At the r2SCAN+rVV10 level, Cs3CaCe2S6 (cesium calcium cerium sulfide) (C2/m, #12) shows a mean Cs Bader volume of 36.4 Å³, a mean Ca Bader volume of 13.9 Å³, a mean Ce Bader volume of 19.5 Å³ and a mean S Bader volume of 33.5 Å³.
At the r2SCAN+rVV10 level, protactinium pentachloride (C2/c, #15) shows a ΔE_f of -2.16 eV per atom. In the lab, PaCl5 (C2/c) shows a formation enthalpy of -1145 kJ/mol (single crystal, 298 K).
At the HSE06 level, intermetallic Hf2MnVPt4 (Cmmm, #65) shows a lowest zone-center optical phonon frequency (negative if imaginary) of -110.0 1/cm.
At the r2SCAN+rVV10 with HSE06 band edges level, CaAl4O7(11-1) (C2/c) with an Ag(111) (Fm-3m) overlayer (remark: this method failed a lab check: a barrier's change between two metals on one substrate) shows a barrier height Φ_Bn of 2.95 eV and a barrier height Φ_Bp of 2.93 eV.
At the HSE12s level, Rh3Zn2Sb (P-3m1) shows a mean density of states in a window of roughly ±0.2 eV centred on E_F of 0.309 states/eV per atom.
At the HSE06 level, ScNbN2 (scandium niobium nitride) (P6_3/mmc, #194) shows a calculated E_g (direct) of 0.42 eV and a calculated band gap including spin-orbit coupling of 0.37 eV.
At the r2SCAN level, La2Pd4InAs3 (lanthanum palladium indium arsenide) (P-4m2, #115) shows a N(E_F) of 0.37 per eV per atom.
According to r2SCAN, VWB2 (vanadium tungsten boride) (Imm2, #44) has a theoretical density of 10.13 g/cc, an avg. NN distance r_NN of 2.190 Å, an a-axis lattice constant of 3.152 Å, a length of lattice vector b of 6.170 Å, a lattice constant c of 4.321 Å and a B–neighbour distance averaged over the 6 closest atoms of 2.329 Å.
At the r2SCAN + spin-orbit coupling level, holes in HgGeSe (C2/m) (remark: The undoped crystal's own electrons and holes change the coefficient by 10 μV/K or more up to 10²⁰ per cm³ at 300 K, up to 10²⁰ at 600 K and up to 10²⁰ at 900 K, and the second set's often at heavier doping and lower temperature too. Those values, of which some even have their sign reversed, hang on the overlap, and on giving electrons and holes the same relaxation time. r2SCAN can close a real gap. HSE06 gives these bands no gap) shows a thermoelectric power (TEP) at 300 K with doping of 1e+18 per cubic centimetre of -19 uV/K, a thermoelectric power (TEP) at 300 K with doping of 1e+19 per cubic centimetre of -19 uV/K and a thermoelectric power (TEP) at 300 K with doping of 1e+20 per cubic centimetre of -16 uV/K.
At the r2SCAN level, BaAg2RuF8 (P2/m) shows a d_NN(Ru–F) of 1.89 Å, a d_NN(Ag–F) of 2.38 Å and a d_NN(Ba–F) of 2.60 Å.
At the r2SCAN level, intermetallic Sc4Ru3Au (P4/mmm, #123) shows a dip position in the reflection spectrum of 460 nm and a minimum reflectance of the dip of 38 %.
At the DD-RSH-CAM level, Mg_Na in O3-RhNaO2 (R-3m, #166) (remark: further charges may be stable) shows a (1+/0) defect level above the top of the valence band of 3.32 eV and a (1+/0) defect level below the bottom of the conduction band of 1.03 eV.